formula & symmetry & functional & remark & magnetic moment [μB per formula unit] \\
\hline
K4Sc3US8 & R-3m, No. 166 & r²SCAN & - & 3.00 \\
Zr$_{35}$TaReAl$_{17}$C$_{18}$ & P3m1 & r²SCAN & the magnetic order is undecided & 0.65 \\